Bi3SbS4Br4 (space group P1) by HSE06+D3(BJ) → volume of the conventional unit cell 314.1 Å³, number of formula units Z 1
Co2FeCaB2 (space group Cmmm) by r2SCAN meta-GGA → volume of the conventional unit cell 132.7 Å³, number of atoms in the cell 12
AgGaSnSe4 (space group I-4) by DFT-LDA → unit-cell volume 351.5 Å³, number of formula units Z 2, volume per atom 25.11 Å³
MgLa2Y (space group P4/mmm) by OFR2 → unit cell volume 128.8 Å³, number of formula units Z 1
Au4CaBaSi4 (space group Cmmm) by r2SCAN meta-GGA → unit cell volume 402.1 Å³, number of formula units Z 2
Co4GeSi3 (space group R3) by r2SCAN meta-GGA → unit cell volume (hexagonal axes) 261.5 Å³, number of formula units Z 3, volume per atom 10.90 Å³
Pt4GeSi3 (space group Pm) by GGA-PBE → unit cell volume 126.1 Å³, number of formula units Z 1
Ag3LiI4 (space group P-43m) by GGA-PBEsol → cell volume (8 atoms) 267.3 Å³
TaLi2F7 (space group R3m) by r2SCAN meta-GGA → unit cell volume (hexagonal axes, Z = 3) 481.5 Å³
Al2PtMn (space group P4/mmm) by r2SCAN meta-GGA → cell volume 55.88 Å³, number of formula units Z 1
SrBaNH (space group P21/m) by r²SCAN+rVV10 → unit cell volume (8 atoms) 168.2 Å³
RhCs3H6 (space group Fm-3m) by r2SCAN meta-GGA → volume of the unit cell (Z = 4) 756.4 Å³, volume per atom 18.91 Å³